First-principles data

At the r²SCAN+rVV10 level, monoclinic Eu2KI5 (#14) (at 300 K) shows a frequency at 50% cumulative lattice thermal conductivity of 18 cm⁻¹ and a frequency at 90% cumulative lattice thermal conductivity of 56 cm⁻¹.
At the r2SCAN level, rhombohedral AlZnPSe (#160) (at 600 K) shows a frequency at 50% cumulative lattice thermal conductivity of 59 cm⁻¹ and a frequency at 90% cumulative lattice thermal conductivity of 168 cm⁻¹.
According to r2SCAN, NbO2 (I41/a) (at 600 K) has a frequency at 50% cumulative lattice thermal conductivity of 80 cm⁻¹ and a frequency at 90% cumulative lattice thermal conductivity of 221 cm⁻¹.
According to r2SCAN, monoclinic Ta2Zn3O8 (#15) (at 600 K) has a frequency at 50% cumulative lattice thermal conductivity of 39 cm⁻¹ and a frequency at 90% cumulative lattice thermal conductivity of 141 cm⁻¹.
At the r2SCAN level, tetragonal Ti2ZnLa2O8 (#115) (at 300 K) shows a frequency at 50% cumulative lattice thermal conductivity of 60 cm⁻¹ and a frequency at 90% cumulative lattice thermal conductivity of 319 cm⁻¹.
At the r2SCAN level, rhombohedral CuLuO2 (#166) (at 600 K) shows a frequency at 50% cumulative lattice thermal conductivity of 48 cm⁻¹ and a frequency at 90% cumulative lattice thermal conductivity of 137 cm⁻¹.
At the r2SCAN level, trigonal CaGeWO6 (#163) (at 600 K) shows a frequency at 50% cumulative lattice thermal conductivity of 59 cm⁻¹ and a frequency at 90% cumulative lattice thermal conductivity of 162 cm⁻¹.
At the r²SCAN+rVV10 level, orthorhombic AgTbBaTe3 (#63) (at 300 K) shows a frequency at 50% cumulative lattice thermal conductivity of 29 cm⁻¹ and a frequency at 90% cumulative lattice thermal conductivity of 81 cm⁻¹.
According to r2SCAN, orthorhombic Sn2Nb (#70) (at 300 K) has a frequency at 50% cumulative lattice thermal conductivity of 34 cm⁻¹ and a frequency at 90% cumulative lattice thermal conductivity of 176 cm⁻¹.
At the r2SCAN level, monoclinic BaCO3 (P21/m) (at 300 K) shows a frequency at 50% cumulative lattice thermal conductivity of 48 cm⁻¹.
At the r2SCAN level, Sr5NbN5 (Pbcm) (at 300 K) shows a frequency at 50% cumulative lattice thermal conductivity of 48 cm⁻¹ and a frequency at 90% cumulative lattice thermal conductivity of 134 cm⁻¹.
At the r2SCAN level, hexagonal AlCaAsO (#186) (at 300 K) shows a frequency at 50% cumulative lattice thermal conductivity of 80 cm⁻¹ and a frequency at 90% cumulative lattice thermal conductivity of 162 cm⁻¹.
At the r2SCAN level, monoclinic BiGdSr2O6 (#14) (at 300 K) shows a frequency at 50% cumulative lattice thermal conductivity of 49 cm⁻¹ and a frequency at 90% cumulative lattice thermal conductivity of 136 cm⁻¹.
At the r²SCAN+rVV10 level, tetragonal Al2SrTe4 (#125) (at 300 K) shows a frequency at 50% cumulative lattice thermal conductivity of 37 cm⁻¹ and a frequency at 90% cumulative lattice thermal conductivity of 301 cm⁻¹.
According to r²SCAN+rVV10, Rb5Au3O2 (Pbam) (at 300 K) has a frequency at 50% cumulative lattice thermal conductivity of 27 cm⁻¹ and a frequency at 90% cumulative lattice thermal conductivity of 127 cm⁻¹.
According to r2SCAN, cubic Ac2Ce2O7 (#227) (at 300 K) has a frequency at 50% cumulative lattice thermal conductivity of 38 cm⁻¹ and a frequency at 90% cumulative lattice thermal conductivity of 115 cm⁻¹.
At the r²SCAN+U level, orthorhombic CoMg3O4 (#65) (at 600 K) shows a frequency at 50% cumulative lattice thermal conductivity of 109 cm⁻¹ and a frequency at 90% cumulative lattice thermal conductivity of 364 cm⁻¹.
According to r2SCAN, Cu2CdGeSe3S (Cm) (at 300 K) has a frequency at 50% cumulative lattice thermal conductivity of 27 cm⁻¹ and a frequency at 90% cumulative lattice thermal conductivity of 58 cm⁻¹.
According to r2SCAN, rhombohedral Ba3InB3O9 (#148) (at 300 K) has a frequency at 50% cumulative lattice thermal conductivity of 47 cm⁻¹ and a frequency at 90% cumulative lattice thermal conductivity of 99 cm⁻¹.
At the r2SCAN level, trigonal WSnCaO6 (#163) (at 300 K) shows a frequency at 50% cumulative lattice thermal conductivity of 55 cm⁻¹ and a frequency at 90% cumulative lattice thermal conductivity of 175 cm⁻¹.
According to r2SCAN, monoclinic AuSbO4 (#9) (at 300 K) has a frequency at 50% cumulative lattice thermal conductivity of 60 cm⁻¹ and a frequency at 90% cumulative lattice thermal conductivity of 132 cm⁻¹.
At the r²SCAN+U level, AlVW2O8 (P2/c) (at 300 K) shows a frequency at 50% cumulative lattice thermal conductivity of 68 cm⁻¹ and a frequency at 90% cumulative lattice thermal conductivity of 184 cm⁻¹.
At the r²SCAN+U level, Al2V2O7 (C2/c) (at 600 K) shows a frequency at 50% cumulative lattice thermal conductivity of 103 cm⁻¹ and a frequency at 90% cumulative lattice thermal conductivity of 460 cm⁻¹.
According to r2SCAN, tetragonal MnCu3Se4 (#121) (at 300 K) has a frequency at 50% cumulative lattice thermal conductivity of 32 cm⁻¹ and a frequency at 90% cumulative lattice thermal conductivity of 76 cm⁻¹.
At the r²SCAN+U level, trigonal MnNiZnF6 (#163) (at 300 K) shows a frequency at 50% cumulative lattice thermal conductivity of 62 cm⁻¹ and a frequency at 90% cumulative lattice thermal conductivity of 165 cm⁻¹.
At the r²SCAN+rVV10 level, matlockite-type BaBrF (P4/nmm) (at 600 K) shows a frequency at 50% cumulative lattice thermal conductivity of 53 cm⁻¹ and a frequency at 90% cumulative lattice thermal conductivity of 105 cm⁻¹.
According to r2SCAN, ZnGeF6 (R-3) (at 600 K) has a frequency at 50% cumulative lattice thermal conductivity of 63 cm⁻¹ and a frequency at 90% cumulative lattice thermal conductivity of 175 cm⁻¹.
According to r2SCAN, rhombohedral CrMn3S6 (#148) (at 600 K) has a frequency at 50% cumulative lattice thermal conductivity of 61 cm⁻¹ and a frequency at 90% cumulative lattice thermal conductivity of 160 cm⁻¹.
At the r2SCAN level, hexagonal zinc monosulfide (#186) (at 600 K) shows a frequency at 50% cumulative lattice thermal conductivity of 54 cm⁻¹ and a frequency at 90% cumulative lattice thermal conductivity of 123 cm⁻¹.
At the r2SCAN level, tetragonal URh2O6 (#136) (at 600 K) shows a frequency at 50% cumulative lattice thermal conductivity of 74 cm⁻¹ and a frequency at 90% cumulative lattice thermal conductivity of 200 cm⁻¹.
At the r²SCAN+U level, Na1.5Li1.5FeF6 fluoride garnet (at 300 K) shows a frequency at 50% cumulative lattice thermal conductivity of 40 cm⁻¹ and a frequency at 90% cumulative lattice thermal conductivity of 313 cm⁻¹.
According to r2SCAN, SrMgGe2O6 (C2/c) (at 300 K) has a frequency at 50% cumulative lattice thermal conductivity of 59 cm⁻¹ and a frequency at 90% cumulative lattice thermal conductivity of 222 cm⁻¹.